1. NiReF₆ (space group P1̄, no. 2): r²SCAN+U+rVV10 effective hole mass along the crystallographic c axis 6.0 m0, hole mass mh at 7° off the b-axis 9.8 m0
2. AsPSe₃ (space group Ima2, no. 46): r²SCAN+rVV10 effective hole mass along the crystallographic c axis 0.75 m0, effective mass of holes in the b direction 1.6 m0, hole mass along the a-axis 28 m0
3. Ba₄Nd₂Cd₃Se₁₀ (space group Cmc2₁, no. 36): r²SCAN+rVV10 effective mass of holes in the b direction 0.42 m0, hole mass along the a-axis 1.8 m0, effective hole mass along the crystallographic c axis 15 m0
4. Pb2BiTaO6 (space group R-3): r²SCAN hole effective mass in the ab plane 0.51 m0, effective hole mass along the crystallographic c axis 0.98 m0
5. Na₂TiGeS₅ (space group Cmc2₁, no. 36): r²SCAN hole mass along the a-axis 0.35 m0, effective hole mass along the crystallographic c axis 3.8 m0
6. C₁₂H₁₉NO₄ (space group P2₁, no. 4): r²SCAN+rVV10 effective mass of holes in the b direction 17 m0, hole mass along the a-axis 28 m0
7. ScAlN2 (space group Pmc21): r²SCAN effective hole mass along the crystallographic c axis 0.81 m0, effective mass of holes in the b direction 1.5 m0, hole mass along the a-axis 3.1 m0
8. BiGaO₃ (space group Pmc2₁, no. 26): r²SCAN effective hole mass along the crystallographic c axis 1.2 m0, hole mass along the a-axis 1.4 m0, effective mass of holes in the b direction 1.8 m0
9. C₆H₁₇Cl₃GeO₂P₂ (space group P1̄, no. 2): r²SCAN+rVV10 effective mass of holes in the b direction 24 m0
10. ZnPaMo₂O₈ (space group I4̄, no. 82): r²SCAN+U hole effective mass in the ab plane 2.8 m0, effective hole mass along the crystallographic c axis 0.70 m0
11. Ba₂In₂O₅ (barium indate) (space group I4̄2m, no. 121): r²SCAN hole effective mass in the ab plane 1.7 m0, effective hole mass along the crystallographic c axis 3.7 m0
12. Ra2AcTaO6 (space group C2/m): r²SCAN effective mass of holes at 2° to the bc-plane normal 1.1 m0, hole effective mass at 2 degrees from the crystallographic c direction 2.2 m0, effective mass of holes in the b direction 3.1 m0
13. MnAl2SeS3 (space group P1): r²SCAN hole effective mass at 24° from [011̄] 2.5 m0, hole effective mass mh* at 2° from [100] 4.1 m0, hole effective mass mh* at 10° from the b* axis 6.7 m0
14. Rb2CuCl4·2H2O (space group P42/mnm): r²SCAN hole effective mass in the ab plane 2.2 m0, effective hole mass along the crystallographic c axis 2.6 m0
15. Na₃LiAt₄ (space group Cmmm, no. 65): r²SCAN+rVV10 effective hole mass along the crystallographic c axis 1.3 m0, effective mass of holes in the b direction 1.4 m0, hole mass along the a-axis 1.6 m0
16. RbPu2O7 (space group Imma): r²SCAN effective mass of holes in the b direction 2.9 m0, effective hole mass along the crystallographic c axis 3.4 m0, hole mass along the a-axis 8.9 m0
17. C₁₄H₁₈N₁₂O₈Zn (space group P1̄, no. 2): r²SCAN+rVV10 hole effective mass at 3° from [11̄1̄] 2.6 m0, hole effective mass at 16° from [11̄1] 9.6 m0
18. C₆H₁₃N₁₅O₅ (space group P1̄, no. 2): r²SCAN+rVV10 hole mass mh at 15° off the b-axis 9.5 m0, effective mass of holes at 18° to the bc-plane normal 28 m0
19. BaAu₂F₁₂ (space group P4̄m2, no. 115): r²SCAN+rVV10 hole effective mass in the ab plane 3.4 m0, effective hole mass along the crystallographic c axis 5.3 m0
20. NaBiMn₂Cl₈ (space group P2/m, no. 10): r²SCAN+U+rVV10 effective mass of holes in the b direction 2.2 m0, effective mass of holes at 13° to the bc-plane normal 6.1 m0, hole effective mass at 13 degrees from the crystallographic c direction 7.3 m0
21. CsCu5Se3 (space group Pmma): r²SCAN effective mass of holes in the b direction 0.17 m0, hole mass along the a-axis 3.3 m0, effective hole mass along the crystallographic c axis 14 m0
22. Pb(SeH)I (space group P6₃mc, no. 186): r²SCAN+rVV10 hole effective mass in the ab plane 1.0 m0, effective hole mass along the crystallographic c axis 1.2 m0
23. beta-krypton difluoride (space group P4₂/mnm, no. 136): r²SCAN+rVV10 hole effective mass in the ab plane 3.4 m0, effective hole mass along the crystallographic c axis 1.3 m0
24. CaLu2O4 (space group Cmcm): r²SCAN effective hole mass along the crystallographic c axis 0.74 m0, effective mass of holes in the b direction 4.8 m0, hole mass along the a-axis 8.1 m0